First-principles data

| Compound | Functional | Remark | Schottky barrier to the conduction band [eV] | Schottky barrier to the valence band [eV] |
|---|---|---|---|---|
| interface between HfSi and Si(001), with P segregated at the interface | r²SCAN with HSE06 band edges | this method failed its lab check | 0.36 | 0.76 |